crystal & method & ideal work of separation [J/m2] & d$_{min}$ (film–substrate) [Å] & dipole potential step across the interface [eV] \\
\hline
ZnO(10$\bar{1}$0)/SrAu$_{2}$O$_{4}$(100) & r2SCAN+rVV10 & 1.53 & 1.93 & -0.105 \\